First-principles data

With DFT-r2SCAN, we obtain for Zr3ZnN in Cmcm a surface energy γ of the lowest-energy face in its most stable termination of 1.80 J/m^2 and a work function of the most stable termination of the lowest-energy surface of 3.71 eV.